| formula | space group | functional | result |
|---|---|---|---|
| BaCa3Ni2 | C2/m | r2SCAN+rVV10 | plasma energy 2.04 eV; square root of the mean-square Fermi velocity 2.75 ×10⁵ m/s; ρ_0 × λ 35.6 ×10⁻¹⁶ Ω m²; smallest principal plasma frequency 1.95 eV; maximum plasma frequency 2.20 eV; ρ_0λ along the best axis 32.1 ×10⁻¹⁶ Ω m² |
| BaCuAs | P-6m2 | r2SCAN+rVV10 | m_n* parallel to the (001) plane 1.6 m_e; electron effective mass along c 2.2 m_e |